{"compound": "CsCuHfSe₃", "space_group": "Cmcm", "method": "r2SCAN+rVV10", "volume [Å³ per atom]": 26.0}
{"compound": "KNi₂F₆", "space_group": "I4̄m2", "method": "HSE06", "volume [Å³ per atom]": 13.2}
{"compound": "CaMnAsH", "space_group": "P4/nmm", "method": "r²SCAN", "formation energy [eV per atom]": -0.86}
{"compound": "Li₁₁Fe₄N₈", "space_group": "C2", "method": "r²SCAN", "density [g/cm³]": 3.17, "energy above competing phases [meV/atom]": 25, "cohesive energy [eV/atom]": 3.75, "states at Fermi level [per eV per atom]": 0.26}